{"formula": "LiGa", "sg": "Fd-3m", "case": "-3% biaxial strain in the (001) plane", "xc": "r2SCAN", "lowest zone-center optical phonon frequency (negative if imaginary) [cm-1]": 181.8}
{"formula": "CdAu", "sg": "P-3", "lab value": "CdAu (trigonal, P31m): density 14.02 g/cm³ (298 K, X-ray density, X-ray diffraction)", "xc": "r2SCAN", "ρ [g/cc]": 13.64, "energy relative to competing phases [meV/atom]": -1, "cohesive energy per atom [eV/atom]": 2.46, "density of states at the Fermi level [per eV per atom]": 0.21}
{"formula": "TiTaC2", "sg": "P-6m2", "xc": "PBEsol", "ρλ perpendicular to the c-axis [10⁻¹⁶ Ω m²]": 20.48, "ρλ product along [001] [10⁻¹⁶ Ω m²]": 7.480}
{"formula": "AlRbF4", "sg": "P4/mbm", "xc": "r2SCAN", "ρ [g/cc]": 3.81, "energy relative to competing phases [meV/atom]": -19, "cohesive energy per atom [eV/atom]": 4.95}
{"formula": "Al2Ga3Sc", "sg": "P-3m1", "xc": "r2SCAN", "ρ [g/cc]": 5.11, "energy relative to competing phases [meV/atom]": 17, "cohesive energy per atom [eV/atom]": 3.61, "density of states at the Fermi level [per eV per atom]": 0.37}
{"formula": "ZnCu2Mg2Ge", "sg": "C2/m", "xc": "r2SCAN", "ρ [g/cc]": 5.72, "energy relative to competing phases [meV/atom]": 84, "cohesive energy per atom [eV/atom]": 2.90, "density of states at the Fermi level [per eV per atom]": 0.28}
{"formula": "U3Hg2Sr2O12", "sg": "C2/m", "xc": "r2SCAN", "E_form [eV/atom]": -2.9}
{"formula": "RuScPb2O6", "sg": "C2/m", "xc": "r2SCAN", "max. atomic moment [μB]": 1.47, "μ0M [T]": 0.00, "FM stabilisation energy against the most favourable competing order [meV per magnetic atom]": -75.9}
{"formula": "W2RhTa", "sg": "P4/mmm", "xc": "PBEsol", "ρλ perpendicular to the c-axis [10⁻¹⁶ Ω m²]": 6.296, "ρλ product along [001] [10⁻¹⁶ Ω m²]": 6.873}
{"formula": "Fe7Na2F18", "sg": "P1", "xc": "r²SCAN+U", "ρ [g/cc]": 3.79, "energy relative to competing phases [meV/atom]": 44}
{"formula": "Cs2Se3", "sg": "Imm2", "xc": "r²SCAN+rVV10", "magnetic moment per atom [μ_B/atom]": 0.0}
{"formula": "Tl4CsCl5", "sg": "R-3m", "xc": "r2SCAN", "magnetic moment per atom [μ_B/atom]": 0.0}